First-principles data

HfZrO4 (space group Pc), W atom occupying a Hf lattice site neighboring an Al atom occupying a Hf lattice site, an ordered alloy by HSE (remark: some electrons of Al_Hf–W_Hf(-4) may be the host's own; Al_Hf–W_Hf(-4) may not be converged; some electrons of W_Hf(-3) may be the host's own) => pair binding energy ((Al_Hf-W_Hf)′′′′ from Al_Hf′ + W_Hf′′′, positive means attraction) -0.18 eV
CaF2 (space group Fm-3m), Ca monovacancy neighboring an O atom occupying a F lattice site by HSE (remark: O_F–v_Ca(-3) may not be converged; O_F–v_Ca can rearrange into a lower defect) => pair binding energy ((O_F-V_Ca)′′′ from O_F′ + V_Ca′′, positive means attraction) -1.77 eV
α-GaN, Ga monovacancy neighboring a C atom occupying a Ga lattice site by r²SCAN => pair binding energy ((C_Ga-V_Ga)^•• from C_Ga^• + V_Ga^•, positive means attraction) 1.11 eV, pair binding energy ((C_Ga-V_Ga)^• from C_Ga^• + V_Ga^×, positive means attraction) 1.27 eV, pair binding energy ((C_Ga-V_Ga)^× from C_Ga^• + V_Ga′, positive means attraction) 1.86 eV, pair binding energy ((C_Ga-V_Ga)′ from C_Ga^• + V_Ga′′, positive means attraction) 2.16 eV, pair binding energy ((C_Ga-V_Ga)′′ from C_Ga^• + V_Ga′′′, positive means attraction) 2.41 eV
diamond cubic Si (space group Fd-3m), Ni interstitial defect neighboring a substitutional Sn atom by HSE (remark: Sn_Si–Ni_i(0) is lower with its parts further apart) => pair binding energy (E_F = E_v + E_g/2, positive means attraction) -0.11 eV, pair binding energy (n-type limit, E_F = E_c, positive means attraction) -0.11 eV, pair binding energy (neutral defects, positive means attraction) -0.11 eV
periclase (MgO), H interstitial defect neighboring a H interstitial defect by r²SCAN => pair binding energy ((H_i-H_i)^•• from H_i^• + H_i^•, positive means attraction) -0.35 eV, pair binding energy ((H_i-H_i)^× from H_i′ + H_i^•, positive means attraction) 2.49 eV, pair binding energy ((H_i-H_i)′′ from H_i′ + H_i′, positive means attraction) -0.04 eV
4H-SiC, Mg atom occupying a Si lattice site neighboring antisite C on the Si sublattice by HSE => pair binding energy (p-type limit, E_F = E_v, positive means attraction) 0.46 eV, pair binding energy (E_F = E_v + E_g/2, positive means attraction) 0.07 eV, pair binding energy (n-type limit, E_F = E_c, positive means attraction) 0.07 eV, pair binding energy (neutral defects, positive means attraction) 0.46 eV
cubic Y2O3 (space group Ia-3), Y monovacancy neighboring a Hf atom occupying an Y lattice site by PBE0 => pair binding energy ((Hf_Y-V_Y)′′ from Hf_Y^• + V_Y′′′, positive means attraction) 1.05 eV
zinc-blende SiGe, H interstitial defect neighboring a Ga atom occupying a Si lattice site, an ordered alloy by HSE => pair binding energy ((Ga_Si-H_i)^× from Ga_Si′ + H_i^•, positive means attraction) 0.77 eV, pair binding energy ((Ga_Si-H_i)′′ from Ga_Si′ + H_i′, positive means attraction) -0.34 eV